SrNiCuGe2 in #119; r2SCAN; electrons per atom (filled shells, Ge 4p): 3.4; band centre from the Fermi level (filled shells, Ge 4p): -2.93 eV
Sr2AuSb in Fm-3m, temperature: 300, bands: hse06, carriers: electrons, doping: 19; strained cells' stresses (r2SCAN+rVV10); longitudinal modulus, as AMSET was given it: 77 GPa
Nb2RuIr5 in #55; r2SCAN; nearest neighbours (Nb–Ir): 2.73 Å; nearest neighbours (Nb–Ru): 2.73 Å; nearest neighbours (Ir–Ir): 2.75 Å
MgI2/WSeS vdW heterojunction; HSE06 with r2SCAN's spin-orbit shift; calculated lower sheet's gap: 1.90 eV; calculated upper sheet's gap: 4.25 eV
Ti3Mn3Sn2 in #224; r2SCAN; density: 6.73 g/cm³; energy above competing phases: 10 meV/atom; cohesive energy: 4.03 eV/atom; states at Fermi level: 0.51 per eV per atom
FeCoPt2 in #25; r2SCAN; net moment: 1.51 μB/atom
Pa2SeCl8 in #12; r2SCAN+rVV10; energy above hull: 88 meV/atom; cohesive energy: 4.45 eV/atom; density: 3.68 g/cm³; formation energy with spin-orbit coupling: -2.012 eV/atom
BaPt in #194; r2SCAN; states at the Fermi level per eV per atom of its element (Ba 5d): 0.28; states at the Fermi level per eV per atom of its element (Pt 5d): 0.058
CrRh2Pb in #139; LDA (VWN); density of states within about 0.4 eV of the Fermi level: 0.702 states/eV per atom; largest spin moment on one atom: 2.839 μB
tetragonal cadmium diphosphide; perturbation theory (r2SCAN); electronic permittivity, as AMSET was given it: 8.9
potassium nonahydridorhenate(VII) in #189, on the r2SCAN structure; LC-ωPBE; calculated band gap: 11.79 eV
CdZnSi2As4 in #82; r2SCAN; vibrational free energy (50 K): 37 meV/atom; vibrational free energy (100 K): 34 meV/atom; vibrational free energy (200 K): 16 meV/atom; vibrational free energy (298 K): -12 meV/atom; vibrational free energy (600 K): -138 meV/atom; vibrational free energy (1000 K): -365 meV/atom
Sr3Ta2ZrO9 in #164; HSE06 (remark: without LO-TO splitting); top optical phonon: 758 cm-1
Tl (0001)/La2O2Se (0001) contact; r2SCAN+rVV10 with HSE06 band edges (remark: this method failed a lab check: a barrier's change between two metals on one substrate); electron barrier: 1.40 eV; hole barrier: 1.86 eV
NaAg2AlF6 in Fm-3m; PET-MAD-S 1.6 (machine-learned potential); lowest optical phonon at the zone centre (negative if imaginary): -132.7 cm⁻¹
Sr2NiRh in #160; r2SCAN+rVV10; bulk modulus: 28 GPa
amorphous Al0.5Sc0.5O1.09N0.27 on GaN; r2SCAN with hybrid band edges (remark: a learned potential made the glass; this method failed a lab check: barrier for electrons); electron barrier: 1.759 eV
Ga4AlN4As in #160; HSE12s; volume: 12.9 Å³/atom
cubic antiperovskite Ni3ZnN, spin-orbit: if heavy; r2SCAN with the coupling to phonons; Sommerfeld coefficient γ in r2SCAN, with any correction for spin-orbit coupling: 10.67 mJ/(mol K²)
Y2Rh5ZnGa2 in #127; r2SCAN; resistivity times mean free path along worst axis: 23.9 ×10⁻¹⁶ Ω m²
Sr2AmO4 in #55; r2SCAN; nearest neighbours (Am–O): 2.15 Å; nearest neighbours (Sr–O): 2.50 Å
Y2AgIn in #225; r2SCAN; unscreened plasma energy of free electrons: 2.81 eV; lowest plasmon: 4.97 eV; width of clear window above plasmon: 0.00 eV; plasmonic quality −ε1/ε2 at 633 nm: 0.03; sunlight absorbed by an opaque piece: 48 %; daylight through a 10 nm film: 31 %
aluminium tantalate in #109; r2SCAN; energy above hull: 42 meV/atom; cohesive energy: 6.99 eV/atom; density: 7.30 g/cm³; formation energy with spin-orbit coupling: -3.165 eV/atom; vs experiment: AlTaO4 (alumotantite, Pbcn): density 7.47 g/cm³
Ca2SeS in #156; HSE06; calculated least direct gap: 3.58 eV; calculated band gap with spin-orbit coupling: 2.51 eV
HgCdTe2 (100) [zincblende (110)]/SrTiO3 (110); r2SCAN+rVV10; work of separation: 0.389 J/m²; shortest distance across: 2.22 Å; interface dipole: 0.397 eV
VMoFe2 in #123; r2SCAN; quadrupole coupling size (Mo): 0.555 MHz; highest NQR line (Mo): 0.167 MHz; field gradient Vzz (Fe): -0.93 ×10²¹ V/m²; field gradient's asymmetry (Fe): 0.00
Mo2Rh2Pt in #15; r2SCAN; states at the Fermi level per eV per atom of its element (Mo 4d): 0.93; states at the Fermi level per eV per atom of its element (Rh 4d): 0.65; states at the Fermi level per eV per atom of its element (Pt 5d): 0.45
Ag (111)/HfSe2 (0001); r2SCAN+rVV10 (remark: this method failed a lab check: work of separation); work of separation: 0.742 J/m²
(010)-oriented InAl3AsSb3 surface in #8, 10.8 Å film; PBEsol; calculated band gap: 0.53 eV
Cs2LiCuH4 in #70; r2SCAN; electrons per atom (filled shells, Cs 5p): 6.0; band centre from the valence band top (filled shells, Cs 5p): -9.25 eV; electrons per atom (filled shells, Cu 3d): 9.8; band centre from the valence band top (filled shells, Cu 3d): -1.47 eV; electrons per atom (filled shells, H 1s): 1.5; band centre from the valence band top (filled shells, H 1s): -2.74 eV
Hf2In2C in R-3m; r2SCAN; states at Fermi level with spin-orbit coupling: 0.33 per eV per atom
TlCaVO4 in P21/m; r2SCAN+rVV10; hole density of states mass: 2.3 m_e; effective density of valence states at 300 K: 8.8e+19 per cm³; distance to the next valence band: 0.23 eV